Calculated properties

crystal & symmetry & system & method & result \\
\hline
As3 P1 Si2 Zn2 & C2 & at T = 300 K & DFT (r2SCAN) & a-axis phonon thermal conductivity κ$_{ph}$ 20 W/m·K; lattice thermal conductivity κ$_{l}$ in the b direction 20 W/m·K; lattice thermal conductivity along [001] 21 W/m·K \\
In2 S3 & Cmc2$_{1}$ & at T = 600 K & r2SCAN+rVV10 & lattice thermal conductivity κ$_{L}$ 1.5 W/m·K; isotope-pure lattice thermal conductivity (LTC) 1.5 W/m·K; lattice thermal conductivity at a crystallite size of 100 nm 1.2 W/m·K; lattice thermal diffusivity α$_{L}$ 0.89 mm²/s; volumetric heat capacity at constant volume 1.70 MJ/(m³ K); heat-capacity-weighted relative anharmonic linewidth (% of phonon frequency) 5.6 \\
FeSbO4 & Cmmm & at 300 K & r2SCAN+U & a-axis phonon thermal conductivity κ$_{ph}$ 27 W/m·K; lattice thermal conductivity κ$_{l}$ in the b direction 19 W/m·K; lattice thermal conductivity along [001] 42 W/m·K \\
VBr3 & P-1 & at 300 K & r2SCAN+U+rVV10 & lattice thermal conductivity κ$_{L}$ 2.1 W/m·K; isotope-pure lattice thermal conductivity (LTC) 2.2 W/m·K; lattice thermal conductivity at a crystallite size of 100 nm 1.7 W/m·K; lattice thermal diffusivity α$_{L}$ 1.5 mm²/s; volumetric heat capacity at constant volume 1.44 MJ/(m³ K); heat-capacity-weighted relative anharmonic linewidth (% of phonon frequency) 2.2 \\
Ca2 Mo1 Nb1 O6 & P2$_{1}$/c & at T = 300 K & r2SCAN+U & lattice thermal conductivity κ$_{L}$ 6.0 W/m·K; isotope-pure lattice thermal conductivity (LTC) 6.0 W/m·K; lattice thermal conductivity at a crystallite size of 100 nm 4.3 W/m·K; lattice thermal diffusivity α$_{L}$ 2.2 mm²/s; volumetric heat capacity at constant volume 2.67 MJ/(m³ K); heat-capacity-weighted relative anharmonic linewidth (% of phonon frequency) 2.0 \\
O4 Sn3 & P4$_{2}$/mbc & at T = 600 K & DFT (r2SCAN) & lattice thermal conductivity κ$_{L}$ 3.4 W/m·K; isotope-pure lattice thermal conductivity (LTC) 3.5 W/m·K; lattice thermal conductivity at a crystallite size of 100 nm 2.4 W/m·K; lattice thermal diffusivity α$_{L}$ 1.5 mm²/s; volumetric heat capacity at constant volume 2.34 MJ/(m³ K); heat-capacity-weighted relative anharmonic linewidth (% of phonon frequency) 3.9 \\